Calculated properties

Task: estimate the Eliashberg theory (on r2SCAN's linear response, with PBEsol's spin-orbit correction) result for orthorhombic Pt3La2Si (Pmm2).
Answer: r2SCAN superconducting coherence length in the clean limit, including any spin-orbit correction 198 nm, product λ⟨ω²⟩ of EPC constant and mean square phonon frequency 129.1 meV² and r2SCAN logarithmically averaged phonon energy ħω_log, with the spin-orbit coupling correction if any 10.3 meV

Task: estimate the Eliashberg theory (on r2SCAN's linear response, with PBEsol's spin-orbit correction) result for LaIr2B2 (Fddd).
Answer: r2SCAN superconducting coherence length in the clean limit, including any spin-orbit correction 184 nm, λ⟨ω²⟩ (r2SCAN, with any SOC correction) 440 meV² and logarithmic average phonon frequency ω_log 14.7 meV